First-principles data

Compound & Symmetry & Theory & Remark & Result \\
\hline
RbTlTe & R3m & DFT-r2SCAN & - & volume of the conventional unit cell (hexagonal axes) 395.6 Å³; number of atoms in the cell 9 \\
SiS2-type beryllium dibromide & - & revTPSS & it relaxed far from the starting structure & volume of the conventional unit cell 516.5 Å³; number of atoms in the cell 12 \\
Ga2ScN3 & Cmc2_1 & PET-OMat-S (machine-learned potential) & - & volume of the conventional unit cell 303.2 Å³; number of formula units Z 4 \\
GeSe2 & P41212 & DFT (LDA) & - & volume of the conventional unit cell (12 atoms) 300.1 Å³ \\
AuLuSTe & R-3m & rVV10 & - & volume of the conventional unit cell (hexagonal axes) 643.1 Å³; number of formula units Z 6 \\
InScN2 & P4/mmm & DFT-r2SCAN & - & volume of the conventional unit cell 48.19 Å³; number of formula units Z 1 \\
MgRu30Zn4Si & C2/m & DFT-r2SCAN & - & volume of the conventional unit cell (Z = 4) 1958 Å³ \\
BiTlF6 & R-3 & DFT-PBE & - & volume of the conventional unit cell (hexagonal axes, 24 atoms) 456.5 Å³ \\
gallium monosulfide & Fm-3m & DFT-r2SCAN & - & volume of the conventional unit cell 141.7 Å³; number of atoms in the cell 8 \\
Ba6Mo3O14 & P3 & r²SCANh & - & volume of the conventional unit cell (Z = 1) 417.9 Å³ \\
Pm3TlTe2 & C2/c & r²SCAN+rVV10 & - & volume of the conventional unit cell (24 atoms) 750.2 Å³; volume per atom 31.26 Å³ \\
InVTiC & P6_3mc & DFT-r2SCAN & - & volume of the conventional unit cell 112.8 Å³; number of formula units Z 2 \\
Cs2GeS3 & C2/m & PET-MAD-S 1.6 (machine-learned potential) & - & volume of the conventional unit cell (24 atoms) 829.6 Å³ \\
In4Mg2SeS7 & Cm & r²SCAN+rVV10 & - & volume of the conventional unit cell 628.0 Å³; number of formula units Z 2 \\
Tb2PmK3Te6 & C2/m & r²SCAN+rVV10 & - & volume of the conventional unit cell (Z = 2) 852.0 Å³ \\
Ti3Ta5C4 & Cm & MACE-MPA-0 (machine-learned potential) & - & volume of the conventional unit cell 325.5 Å³; number of formula units Z 2 \\